HfZr₂C₂ (C2/c, #15) was studied in r2SCAN meta-GGA, where its percentage of the positive CTE contribution offset by negative-Grüneisen modes at 300 K (r2SCAN) equals 0.00 % and its orientationally averaged coefficient of linear thermal expansion αL at 300 K from fully quasiharmonic r²SCAN calculations equals 5.6 ppm/°C.
Within r2SCAN meta-GGA, MgHf₃N₄ (Pm-3m, #221) is found to have a percentage of the positive CTE contribution offset by negative-Grüneisen modes at 300 K (r2SCAN) of 0.00 % and an orientationally averaged coefficient of linear thermal expansion αL at 300 K from fully quasiharmonic r²SCAN calculations of 6.6 ppm/°C.